Simulation summary

Task: estimate the DFT (r2SCAN) result for Sc2PSe (space group R-3m).
Answer: unscreened Drude ħω_p 4.41 eV, smallest eigenvalue of the unscreened plasma frequency tensor 3.47 eV, lowest plasmon excitation energy 1.51 eV, optical transparency window width ΔE above the plasmon 0.00 eV, solar absorptance of an opaque sample 59 % and VLT (10 nm film) 54 %

Q: What does DFT (r2SCAN) give for Y3Mg3Au2Ga (space group P-62m)?
A: The Drude plasma energy ħΩ_p is 3.63 eV, the rms Fermi velocity ⟨v_F²⟩^(1/2) is 4.23 ×10⁵ m/s, the λ × ρ0 is 17.5 ×10⁻¹⁶ Ω m², the minimum plasma energy ħω_p is 2.63 eV, the largest principal value of ωp is 5.08 eV and the ρ0λ along the best axis is 9.87 ×10⁻¹⁶ Ω m².

Q: What does DFT (r2SCAN) give for the point defect V_Pt^× in Pd6Pt3Sn (space group P21/m) (site 2e at 0.95 0.25 0.6, Pt-rich) (remark: ends as Sn on Pt's site beside a vacancy of Sn)?
A: The defect formation energy without geometry optimisation is 1.24 eV and the Δμ_tot is 0.0 μ_B.

Task: estimate the DFT (r2SCAN) result for Ca2Cu3AgGe4 (space group P-4m2).
Answer: perceptual lightness L* 82, a* coordinate in CIELAB color space 3, CIE 1976 b* coordinate 28 and chroma (C*ab) 28

Task: estimate the hybrid DFT (HSE06) result for Au3VSe4 (space group P-43m) (-0.75% biaxial strain in the (110) plane).
Answer: wavenumber of the lowest-lying optical phonon at the Brillouin zone centre (negative if imaginary) 28.70 cm-1

Task: estimate the r2SCAN+rVV10 result for amorphous Al54La46 oxynitride with 5% N (remark: a learned potential made the glass; this method failed its lab check; its conductivities tend to be low).
Answer: thermal conductivity at 300 K from Allen-Feldman theory 0.764 W/(m K) and thermal diffusivity coefficient at 300 K 0.361 mm²/s

Q: What does r2SCAN+U shifted to the HSE06 gap give for Al4V2O9 (space group P-3c1)?
A: The calculated absorption onset energy minus bandgap is 0.26 eV, the optical absorption edge at 10 μm⁻¹ (direct transitions only) is 5.57 eV, the 589 nm absorption coefficient due to k-conserving transitions is 0.00 per μm and the ideal solar cell efficiency η (thickness L = 0.5 μm, direct absorption) is 2.2 %.

Task: estimate the DFT (r2SCAN) result for Ca2Rh3In (space group R-3m).
Answer: formation energy -0.52 eV per atom

Task: estimate the HSE06 + spin-orbit coupling result for electrons in P2S7 (space group P21/c).
Answer: maximum power factor per unit relaxation time (PF/τ) at 300 K 8.6 ×10¹⁰ W/(m K² s), maximum power factor per unit relaxation time (PF/τ) at 600 K 13 ×10¹⁰ W/(m K² s) and maximum power factor per unit relaxation time (PF/τ) at 900 K 15 ×10¹⁰ W/(m K² s)

Task: estimate the r2SCAN+U result for Nd2CoMnO6 (space group P21/c).
Answer: bulk modulus divided by modulus of rigidity 2.23, longitudinal sound velocity 6.25 km/s, S-wave velocity VS 3.31 km/s, vm 3.70 km/s, Debye characteristic temperature 487 K and κ_min 1.4 W/(m K)

Q: What does r2SCAN+rVV10 give for RbKNaBP2 (space group C2/m)?
A: The mean energy of the filled phosphorus 3p states measured from the valence band edge is -1.77 eV.

Task: estimate the DFT (r2SCAN) result for NaLuCr2O8 (space group I-4m2).
Answer: electron effective mass mn* (density of states) 1.2 m_e, CB effective density of states at 300 K 3.3e+19 cm⁻³, splitting between the lowest and second-lowest conduction bands 0.35 eV, effective mass of a hole (m*h) 5.3 m_e, hole DOS mass mdh 6.5 m_e and Nv at 300 K 4.1e+20 cm⁻³

Task: estimate the r2SCAN + spin-orbit coupling result for NiIr3 (space group R-3m).
Answer: spin magnetization 0.16 T

Task: estimate the DFT (r2SCAN) result for Zn2SnS4 (space group I-42m).
Answer: main component Vzz of the EFG tensor at S 11.6 ×10²¹ V/m², EFG asymmetry parameter η at the S site 0.82, absolute value of eQV_zz/h at the sulfur nucleus 19.4 MHz and highest nuclear quadrupole resonance frequency of sulfur 10.7 MHz

Q: What does DFT (r2SCAN) give for ZrSi on GaAs(110)?
A: The specific interfacial energy is 0.24 J m-2.

Q: What does r2SCAN+rVV10 give for C24H22Br6N4O2Pt (space group P-1)?
A: The stiffness matrix element C11 is 16.8 GPa, the stiffness matrix element C12 is 10.1 GPa, the stiffness matrix element C13 is 12.5 GPa, the stiffness matrix element C22 is 35.7 GPa, the stiffness matrix element C23 is 13.5 GPa and the stiffness matrix element C33 is 22.6 GPa.